Computed values

compound & space group & case & method & remark & energy difference ΔE with respect to the Cm arrangement having 50% dissimilar-atom pairs [meV atom⁻¹] \\
\hline
MgAg$_2$SnTe$_3$Se & Amm2, No. 38 & ordering with Cm symmetry, 42% of pairs unlike & optB88-vdW & doubtful: it includes the strain energy of another functional's geometry & 5.751 \\